DFT results

We ran DFT-r2SCAN on a (10-10)-oriented surface of Yb3Ge5 (space group P-62m) (remark: on the YbGe side of (10−10), N next to Yb, H to Ge and Yb) and found that its r2SCAN NH3* dissociation barrier is 1.06 eV, its energy of dissociatively adsorbed NH3 with adjacent fragments, using the r²SCAN functional is -0.87 eV and its transition-state (TS) energy for NH3 splitting at the r2SCAN level is -0.103 eV.
We ran DFT-r2SCAN on a (100)-oriented surface of Ba9In4H (space group I4/m) (remark: on the Ba2In side of (100), N next to Ba, H to Ba and In) and found that its r2SCAN NH3* dissociation barrier is 0.84 eV, its dissociative adsorption barrier of gas-phase NH3 (r2SCAN) is 0.14 eV, its energy of dissociatively adsorbed NH3 with adjacent fragments, using the r²SCAN functional is -1.33 eV and its transition-state (TS) energy for NH3 splitting at the r2SCAN level is 0.135 eV.